Q: What does PET-OMat-S (machine-learned potential) give for Ba2Ga3Si [P6/mmm]?
A: The transverse speed of sound in a polycrystal is 2.485 km/s and the elastic Debye temperature is 267.3 K.

Task: estimate the HSE result for ordered Mo₀.₅W₀.₅O₃ [P1̄].
Answer: transverse speed of sound in a polycrystal 2.394 km/s and elastic Debye temperature 329.2 K

Task: estimate the MACE-MPA-0 (machine-learned potential) result for Mg₂CdIr₉ [Imm2].
Answer: transverse speed of sound in a polycrystal 2.317 km/s and elastic Debye temperature 313.9 K

Q: What does HSE give for FePtNi₂ [P4/mmm]?
A: The transverse speed of sound in a polycrystal is 2.345 km/s and the elastic Debye temperature is 334.8 K.

Q: What does PET-OMAD-S (machine-learned potential) give for InSbTe₂ [Fd3̄m]?
A: The transverse speed of sound in a polycrystal is 1.624 km/s and the elastic Debye temperature is 172.4 K.

Task: estimate the EAM (force field) result for FeAg₅PdCu₂ [Fmm2].
Answer: transverse speed of sound in a polycrystal 1.962 km/s and elastic Debye temperature 264.5 K

Q: What does GGA-PBEsol give for ordered LiInTe₀.₅Se₁.₅ [C2]?
A: The transverse speed of sound in a polycrystal is 1.655 km/s and the elastic Debye temperature is 183.2 K.

Q: What does PET-OMat-S (machine-learned potential) give for ordered Zr₁.₅Ti₀.₅ZnN [Pm]?
A: The transverse speed of sound in a polycrystal is 3.330 km/s and the elastic Debye temperature is 441.6 K.

Q: What does GGA-PBEsol give for YCd₂PO₆ [R3̄]?
A: The transverse speed of sound in a polycrystal is 3.510 km/s and the elastic Debye temperature is 523.7 K.

Task: estimate the Stillinger-Weber (force field) result for Cd₂Zn₄SeS₅ [P1].
Answer: transverse speed of sound in a polycrystal 2.676 km/s and elastic Debye temperature 317.9 K

Q: What does PET-OMAD-S (machine-learned potential) give for TiV₃C₄ [Pm3̄m]?
A: The transverse speed of sound in a polycrystal is 5.509 km/s and the elastic Debye temperature is 874.5 K.

Q: What does GGA-PBEsol give for Au₂HgSiSTeSe₂ [Cm]?
A: The transverse speed of sound in a polycrystal is 1.071 km/s and the elastic Debye temperature is 123.6 K.

Q: What does GGA-PBEsol give for ZnSiPSb [Cc]?
A: The transverse speed of sound in a polycrystal is 3.030 km/s and the elastic Debye temperature is 355.3 K.

Task: estimate the GGA-PBEsol result for ordered Cs₀.₅K₀.₅BiO₂ [C2].
Answer: transverse speed of sound in a polycrystal 1.272 km/s and elastic Debye temperature 151.2 K

Task: estimate the r²SCAN result for MnCo2Pd9 [P4/mmm].
Answer: transverse speed of sound in a polycrystal 2.389 km/s and elastic Debye temperature 327.9 K

Task: estimate the PET-OMat-S (machine-learned potential) result for ordered Ga₂SeTe₁.₅S₀.₅ [P1].
Answer: transverse speed of sound in a polycrystal 1.876 km/s and elastic Debye temperature 199.7 K